First-principles data

HSE06+SOC predicts that CuGePS (R3m) has a σa/τ (undoped, 300 K) of 1.8e-05 ×10¹⁸ per Ω m s, a σa/τ (undoped, 600 K) of 0.026 ×10¹⁸ per Ω m s, a σa/τ (undoped, 900 K) of 0.39 ×10¹⁸ per Ω m s, a conductivity-to-relaxation-time ratio (undoped, c direction, 300 K) of 8.7e-06 ×10¹⁸ per Ω m s, a conductivity-to-relaxation-time ratio (undoped, c direction, 600 K) of 0.012 ×10¹⁸ per Ω m s and a conductivity-to-relaxation-time ratio (undoped, c direction, 900 K) of 0.16 ×10¹⁸ per Ω m s.